Computed values

Compound & Symmetry & Case & Method & Remark & Result \\
\hline
ordered ScGe0.5Si0.5 & P2_1/m, monoclinic & - & r2SCAN & - & elastic stiffness constant C44 102 GPa; elastic stiffness constant C55 72.1 GPa; elastic stiffness constant C66 54.9 GPa; elastic stiffness constant C15 -19.7 GPa; elastic stiffness constant C25 17.3 GPa; elastic stiffness constant C35 -0.4 GPa \\
AlZnSc2 & P4/mmm, tetragonal & - & SG4 & - & enthalpy of formation -0.4 eV per atom \\
cubic SnO2 & Pa-3, cubic & Ga incorporated on the Sn sublattice & HSE06 & - & (+2/+1) charge transition level above the VBM 0.61 eV; (+2/+1) charge transition level below the CBM 1.96 eV; (+1/-1) charge transition level above the VBM 1.06 eV; (+1/-1) charge transition level below the CBM 1.50 eV \\
CrLu2O6 & P2_12_12_1, orthorhombic & - & r2SCAN & - & cell volume per atom 12 A^3/atom \\
CrYCsCl6 & C2, monoclinic & - & r2SCAN+U+rVV10 shifted to the HSE06 gap & - & n(0) 1.62; clamped-ion dielectric permittivity ε(∞) 2.63; real refractive index (589 nm) 1.64; birefringence Δn at long wavelengths 0.034; optical anisotropy Δn (589 nm) 0.036; Abbe number (νd) 45 \\
PdCuAuZn & F-43m & - & r2SCAN & - & Re(ε) at 633 nm -9.6; dielectric loss factor ε″ at 633 nm wavelength 8.9 \\
MnHfTe4 & P-3m1, trigonal & - & r2SCAN+rVV10 & - & enthalpy of formation -0.7 eV per atom \\
amorphous Si59Ge24Al17 oxide & - & - & r2SCAN+rVV10 & a learned potential made the glass & ρ 2.688 g/cm^3; E 64.742 GPa; average cation coordination number 4.034; average bond distance 1.676 Å; formation energy relative to the pure elements -2.665 eV per atom \\
CaCTeO5 & Pbca, orthorhombic & - & r2SCAN & - & F_vib(50 K) 87 meV per atom; F_vib(100 K) 85 meV per atom; F_vib(200 K) 76 meV per atom; F_vib(298 K) 59 meV per atom; F_vib(600 K) -24 meV per atom; F_vib(1000 K) -186 meV per atom \\
CaRbSbI6 & P312, trigonal & - & PBEsol & - & incompressibility 8 GPa \\
orthorhombic YLaO3 & - & - & r2SCAN & - & enthalpy of formation -3.8 eV per atom \\
Pb3Mg3SSe5 & P3m1 & +1.5% shear strain between [0001] and [1-100] & revPBE0 & - & calculated band-gap energy 1.6 eV \\
ZnAuNi2 & P4/mmm, tetragonal & - & HISS & doubtful: the cell isn't fully relaxed & cell volume per atom 14 A^3/atom \\
C5H6LiN3O3 & P21/c & - & r2SCAN+rVV10 & - & E(VB) − E(VB−1) 0.00 eV \\
Au9Ag2Sr3 & Immm, orthorhombic & - & r2SCAN & - & zz component of the Ag electric-field-gradient tensor in its principal axis system 4.95 ×10²¹ V/m²; EFG asymmetry (Ag) 0.93 \\
C16H11N2OP & P-1, triclinic & - & r2SCAN+rVV10 & - & effective mass of electrons 7.50 m₀ \\
Na2MgPb & P63/mmc & electrons & HSE06 with spin–orbit coupling & - & 900 K Seebeck coefficient when doped to 1e+18 carriers per cubic centimeter -25 μV/K; 900 K Seebeck coefficient when doped to 1e+19 carriers per cubic centimeter -28 μV/K; 900 K Seebeck coefficient when doped to 1e+20 carriers per cubic centimeter -60 μV/K; 900 K Seebeck coefficient when doped to 1e+21 carriers per cubic centimeter -90 μV/K \\
ZrBa2GeO6 & P4/mmm, tetragonal & ordered, space group P4/mmm, 67% unlike pairs & rigid-ion Morse (force field) & - & energy relative to the ordered Fm-3m structure 13.41 meV per atom \\
Sn3S2Se4 & P3m1 & -1% uniaxial strain along [0001] & rVV10 & - & lowest Γ-point phonon frequency excluding acoustic modes (imaginary reported as negative) 22.44 cm^-1 \\
CF5NS2 & P-1, triclinic & +2% (100) biaxial strain & HSE06+D3 & doubtful: the cell may not be fully relaxed & effective mass of electrons 4.40 m₀ \\
Ba3CeAl2O8 & P-3m1 & - & r2SCAN & - & enthalpy of formation -3.2 eV per atom \\
Mg2PN3 & Cmc21 & -1% biaxial strain in the (100) plane & PET-MAD-S 1.6 (machine-learned potential) & - & E(ε) − E(0) 1.986 meV per atom; avg. in-plane stress (+ = tension) -2.914 GPa \\
ZnSc4GeC2 & P-6m2, hexagonal & - & r2SCAN & - & imaginary part of the dielectric constant due to interband transitions at 0.5 eV 17; imaginary part of the dielectric constant due to interband transitions at 0.75 eV 19; imaginary part of the dielectric constant due to interband transitions at 1 eV 16; imaginary part of the dielectric constant due to interband transitions at 1.25 eV 19; imaginary part of the dielectric constant due to interband transitions at 1.5 eV 21; imaginary part of the dielectric constant due to interband transitions at 2 eV 15 \\
Au4LaAs & F-43m, cubic & - & r2SCAN & - & cell volume per atom 21 A^3/atom \\